## HfSi2O6 in #5
PET-OMAD-S (machine-learned potential) results
volume of the unit cell: 279.6 Å³
number of atoms in the cell: 18